When a substitutional Sb impurity at the Si site (SbSi) in Co2AlSi2 (#164) (1 in every 18 substituted) is calculated with LDA (remark: doubtful: it includes the strain energy of another functional's geometry), the energy of substitution is 1.7 eV.
We ran r²SCAN on Y5PtAu4 (#123) and found that its first-neighbor distance r(Y–Pt) is 3.03 Å and its first-neighbor distance r(Y–Au) is 3.09 Å.
When the (01-12) surface of 57R-SiC (R3m) (ending in SiC (out of Si4C4) over half a plane of Si4C4, Si3C3 (out of Si4C4), Si2C2 (out of Si3C3) and Si4C4, from the bulk band edges) is calculated with r²SCAN, the conduction band minimum below the vacuum level is 3.6 eV. Experiment gives SiC (4H, P63mc) a surface electron affinity of 3.1 eV.
We ran r²SCAN on InGaAl2N4 (#111) (+0.8% isotropic strain within the (110) plane) and found that its softest optical mode frequency at q = 0 (negative if unstable) is 157.6 1/cm, its average lattice thermal conductivity at 300 K is 85.93 W/(m K), its in-plane (⊥ c) lattice thermal conductivity at 300 K is 93.01 W/(m K), its phonon thermal conductivity along the c-axis at 300 K is 71.78 W/(m K) and its mean κ_lat of the monoisotopic crystal at T = 300 K is 87.57 W/(m K).